PbRu2O6 (lead ruthenium oxide) (space group P-31m, No. 162) by DFT-r2SCAN -> ΔE_hull 0.0 meV atom⁻¹, cohesive energy 4.78 eV atom⁻¹, crystal density 6.90 g/cm³, formation enthalpy with spin-orbit coupling -1.135 eV atom⁻¹
ordered LaSb0.8As0.2 (space group I4/mmm, No. 139) by r2SCAN+rVV10 (remark: metallic, and in good metals electrons carry most of the heat) -> Pugh's ductility index (B/G) 1.69, longitudinal acoustic velocity 4.14 km/s, transverse acoustic velocity 2.38 km/s, Debye velocity 2.64 km/s, Debye temperature θ_D 244 K, glass limit of κ_lat 0.47 W/(m K)
intermetallic Pd2PtAl (space group I4/mcm, No. 140) by DFT-r2SCAN -> magnitude of the Al quadrupole coupling constant 3.80 MHz, highest nuclear quadrupole resonance frequency of aluminum 1.14 MHz
BiMoN3 (bismuth molybdenum nitride) (space group C2/c, No. 15), no spin by DFT-r2SCAN -> atomic volume 17.1 Å³ per atom
Ba5SrZrO8 (barium strontium zirconium oxide) (space group Immm, No. 71) by DFT-r2SCAN -> CBM effective mass 0.67 m_e
intermetallic Ba3AuIn2 (space group C2/c, No. 15) by DFT-r2SCAN -> occupation n_5p per Ba atom 6.0, DOS-weighted average of E − E_F over occupied Ba 5p states -14.33 eV, occupation n_5d per Au atom 9.8, DOS-weighted average of E − E_F over occupied Au 5d states -4.49 eV, occupation n_5s per In atom 1.5, DOS-weighted average of E − E_F over occupied In 5s states -5.23 eV
TaOCl2Br (space group C2/m), Se substituting for Cl (2-fold site), 1 in 12 by rVV10 -> ΔE_sub 2.54 eV
EuIrAl4Si2 (space group P4/mmm), (001) surface, ending in half a plane of Eu over Si by DFT-r2SCAN -> γ_surf 1.08 J m-2
trigonal Ti2C (space group R-3m, No. 166) by PET-OMAD-S (machine-learned potential) (remark: without LO-TO splitting) -> highest optical phonon frequency at Γ 656 1/cm
ordered HfAs0.5P0.5 (10-10) (space group R-3m, No. 166), 6.4 Å film by DFT-HSE06 (remark: doubtful: it includes the strain energy of another functional's geometry) -> γ_surf 1.52 J m-2
intermetallic Y3MgNi14 (space group R3m, No. 160) by DFT-r2SCAN -> plasma frequency ω_p 2.94 eV, RMS Fermi velocity 2.35 ×10⁵ m/s, electrical resistivity times electron MFP 15.4 ×10⁻¹⁶ Ω m², minimum plasma energy ħω_p 2.41 eV, largest intraband plasma frequency 3.17 eV, best-axis ρλ 13.5 ×10⁻¹⁶ Ω m²
amorphous Al93Hf7 oxide by r2SCAN+rVV10 (remark: a learned potential made the glass) -> glass-limit thermal conductivity at room temperature from Cahill's formula 1.4 W/(m K), Cahill–Pohl κ_min(T → ∞) 1.8 W/(m K), longitudinal sound speed c_L 7.34 km/s, transverse sound velocity 4.04 km/s
Mo2AuSe4 (molybdenum gold selenide) (space group Fd-3m, No. 227) by DFT-r2SCAN (remark: not the ground state) -> B_0 83 GPa
MnSc2Se2S2 (space group Cm), at 300 K by DFT-r2SCAN -> lattice thermal conductivity 2.6 W/(m K), lattice contribution to thermal conductivity in the isotopically pure limit 2.6 W/(m K), lattice thermal conductivity of a polycrystal with 100 nm grains 2.0 W/(m K), thermal diffusivity due to phonons 1.5 mm²/s, isochoric heat capacity per unit volume 1.78 MJ/(m³ K), heat-capacity-weighted anharmonic linewidth (% of frequency) 2.4
SiO2 (001) [P4_12_12]/triclinic Ca2V2O7 (100) by r2SCAN+rVV10 with HSE06 band edges -> valence band step from the substrate to the film -0.48 eV, conduction band step from the substrate to the film 2.56 eV
zinc-blende Si0.5Ge0.5 (space group F-43m, No. 216), P_Si–Vac_Ge center, an ordered alloy by DFT-HSE06 (remark: P_Si–v_Ge(+1) can rearrange into a lower defect; P_Si–v_Ge(0) can rearrange into a lower defect; at or just beyond a band edge in HSE06) -> transition level ε(0/+1) measured from the VBM 0.00 eV, transition level ε(0/+1) measured down from the CBM 1.10 eV
monoclinic BaMo2TeO9 by GW (G₀W₀@HSE06) -> calculated bandgap 5.12 eV
Ba2AgScO4 (barium silver scandium oxide) (space group P4/mmm, No. 123), at 300 K by DFT-r2SCAN -> frequency at 50% cumulative lattice thermal conductivity 59 1/cm, frequency at 90% cumulative lattice thermal conductivity 350 1/cm
RbLiNbCl6 (rubidium lithium niobium chloride) (space group P-31c, No. 163) by r2SCAN+rVV10 -> CBM effective mass 17.00 m_e
intermetallic Y4ZrIn5 (space group P4/mmm, No. 123) by DFT-r2SCAN -> atomic volume 25.3 Å³ per atom
intermetallic Sr2Ag6Zn3 (space group R-3c, No. 167) by DFT-r2SCAN -> mean interband ε″ (800–2500 nm) 35
LiNbO3-type ZnSnO3, electron transport by r2SCAN + spin-orbit coupling -> S (900 K, doping 1e+18 cm⁻³) -447 uV/K, S (900 K, doping 1e+19 cm⁻³) -254 uV/K, S (900 K, doping 1e+20 cm⁻³) -96 uV/K
Gd2O2Te (space group I4/mmm) by DFT-r2SCAN -> splitting between the top valence band and the next same-spin band 0.00 eV
Ti2Te (titanium telluride) (space group I4/mmm, No. 139) by DFT-r2SCAN -> plasma frequency ω_p 4.30 eV, RMS Fermi velocity 4.45 ×10⁵ m/s, electrical resistivity times electron MFP 12.1 ×10⁻¹⁶ Ω m², minimum plasma energy ħω_p 4.02 eV, largest intraband plasma frequency 4.82 eV, best-axis ρλ 10.3 ×10⁻¹⁶ Ω m²